| formula | space group | system | method | result |
|---|---|---|---|---|
| CdAlSiN3 | P2_1 | (100) biaxial strain, ε = +1.5% | HSE06+BSE | refractive index at λ = 589 nm from the Bethe–Salpeter equation 2.306 |
| C7H12AgN5S3 | P-1 | - | HSE06 | calculated E_gap 4.57 eV |
| Y4InCBi | Cmcm | - | r2SCAN | R(450 nm) 39 %; R(550 nm) 39 %; R(633 nm) 45 %; R(650 nm) 45 % |
| C10H14CuN2O6Se | P-1 | - | r2SCAN+rVV10 shifted to the HSE06 gap | refractive index n (λ → ∞) 1.78; high-frequency dielectric constant 3.17; n(589 nm) 1.83; long-wavelength birefringence 0.381; optical birefringence at 589 nm 0.431; Abbe number Vd 23 |
| Cu2BeSiSe4 | I-42m | (001) surface, outermost layer a half-occupied layer of Cu, subsurface 2 Se | r2SCAN | azimuthally averaged tensile surface stress -0.5 N/m |
| BiCuPdS3 | P2_12_12_1 | - | r2SCAN | energy above hull (E_hull) 0.0 meV per atom; E_coh 3.63 eV per atom; crystallographic density Dx 6.45 g/cm^3; DFT+SOC formation energy -0.396 eV per atom |
| MnCuAu | I4mm | - | r2SCAN | EFG asymmetry (Mn) 0.00; absolute value of the nuclear quadrupole coupling constant of manganese 1.95 MHz; highest Mn NQR frequency 0.586 MHz; electric field gradient Vzz at Cu -1.84 ×10²¹ V/m²; EFG asymmetry (Cu) 0.00 |
| YPdZn | Cmcm | - | r2SCAN | electronic DOS at the Fermi energy 0.50 per eV per atom |